Crystal & Symmetry & Method & Result \\
\hline
Lu2PdAg & P4/mmm & MACE-MPA-0 (machine-learned potential) & cell volume 86.41 Å³; number of atoms in the cell 4 \\
Ir2PtNi & P4/mmm & GGA-PBEsol & cell volume 53.55 Å³; number of formula units Z 1 \\
LiAlC & Pnma & r²SCAN & cell volume 119.8 Å³; number of formula units Z 4 \\
nickel & Im-3m & LDA & cell volume 20.09 Å³; number of atoms in the cell 2; volume per atom 10.04 Å³ \\